{"compound": "tetragonal O₂Sr", "space_group": "#139", "method": "HSE06 hybrid DFT", "electronic permittivity": 2.99, "refractive index": 1.73, "birefringence": 0.093, "reflectance below the gap": 0.071, "electronic polarisability [Å³ per formula unit]": 3.97}